DFT results

Compound  Space group  Method  Remark  Result
chalcopyrite silver indium telluride  -  HSEsol  -  total magnetic moment 0.00 μB per formula unit
GeSi2As3  C2/m  r2SCAN+rVV10  -  total spin moment 0.00 μB/formula unit
FeSn4  P4/mmm, no. 123  DFT (r2SCAN)  -  total magnetic moment 0.00 μB/formula unit
AgMn3  Cmcm, no. 63  DFT (r2SCAN)  -  total spin moment 3.8 μB/formula unit
Co3Ni4Pt  Pmmm, no. 47  DFT (r2SCAN)  -  total magnetic moment 9.4 μB per formula unit
CoNi2Ta  Pmmn, no. 59  DFT (r2SCAN)  -  net moment per formula unit 0.00 μB
LaO5Tc  Cmcm, no. 63  DFT (r2SCAN)  -  magnetic moment per formula unit 0.00 μB
GeNi4O8V  Imm2, no. 44  DFT (r2SCAN)  another spin order may be lower  total spin moment 0.99 μB/formula unit
FeO  P2  r2SCAN+U  -  total spin moment 0.00 μB/formula unit
Br6CaCd2  P-31m, no. 162  r2SCAN+rVV10  -  net magnetic moment 0.00 μB/formula unit
AlB2-type chromium diboride  -  LAK  other calculations of this phase find no net moment  magnetic moment 2.15 μB/formula unit
sodium manganese trifluoride  Cmcm, no. 63  r2SCAN+U  -  net moment per formula unit 0.00 μB
Mn2N  P-31m  DFT (r2SCAN)  other calculations of this phase find no net moment  total magnetic moment per formula unit 5.01 μB
O7P2V2  C2/m, no. 12  DFT (r2SCAN)  -  magnetic moment per formula unit 0.00 μB
K4CuCl5  P21/m  DFT (r2SCAN)  -  net moment per formula unit 0.00 μB
Li2S3Si  Cc, no. 9  r2SCAN+rVV10  -  net magnetic moment 0.00 μB per formula unit
cubic lanthanum chromium oxide  -  r2SCAN+U  -  total magnetic moment 0.00 μB per formula unit
Li3O10Ti2V3  P1, no. 1  r2SCAN+U  -  net moment 0.00 μB/formula unit
Cs2CaThO4  Pnnm  DFT (r2SCAN)  -  magnetic moment per formula unit 0.00 μB
HgPo  Fm-3m  HSE06+D3  -  total magnetic moment 0.00 μB per formula unit
FGd6NO7  Cm, no. 8  DFT (r2SCAN)  -  magnetic moment 0.00 μB per formula unit
sodium aluminum hydride  I4_1/a, no. 88  DFT (r2SCAN)  -  net magnetic moment 0.00 μB per formula unit
Ag3Cu3Ti4  Amm2, no. 38  DFT-LDA  not the ground state  net magnetisation per formula unit 0.80 μ_B
B2CsNbO6  Pmn2_1, no. 31  r2SCAN+rVV10  -  magnetic moment per formula unit 0.00 μB